| Formula | Symmetry | Method | Result |
|---|---|---|---|
| CrNi14Ga | P4/mmm | DFT-r2SCAN | ρλ along the worst axis 13.7 ×10⁻¹⁶ Ω m²; degree of transport spin polarisation 20 % |
| ZrTi2Ga5 | I4/mmm | DFT-r2SCAN | ρλ along the worst axis 23.7 ×10⁻¹⁶ Ω m² |
| CaMgCu17 | R3m | DFT-r2SCAN | ρλ along the worst axis 12.5 ×10⁻¹⁶ Ω m² |
| Pd3Ga2 | I4/mmm | DFT-r2SCAN | ρλ along the worst axis 15.6 ×10⁻¹⁶ Ω m² |
| SrLaGa2 | P21/m | DFT-r2SCAN | ρλ along the worst axis 78.2 ×10⁻¹⁶ Ω m² |
| ZrTi5N6 | C2/m | DFT-r2SCAN | ρλ along the worst axis 8.09 ×10⁻¹⁶ Ω m² |
| LaScNi2P2 | P-3m1 | DFT-r2SCAN | ρλ along the worst axis 36.0 ×10⁻¹⁶ Ω m² |
| RhPt12Cu3 | P4/mmm | DFT-r2SCAN | ρλ along the worst axis 9.76 ×10⁻¹⁶ Ω m²; degree of transport spin polarisation 15 % |
| FeNiRh6 | P4/mmm | DFT-r2SCAN | ρλ along the worst axis 6.83 ×10⁻¹⁶ Ω m²; degree of transport spin polarisation 16 % |
| CaZrNi2 | P4/mmm | DFT-r2SCAN | ρλ along the worst axis 16.7 ×10⁻¹⁶ Ω m² |
| La3P2S | Immm | r2SCAN+rVV10 | ρλ along the worst axis 30.1 ×10⁻¹⁶ Ω m² |
| AuSnNb2S4 | P-3m1 | DFT-r2SCAN | ρλ along the worst axis 94.3 ×10⁻¹⁶ Ω m² |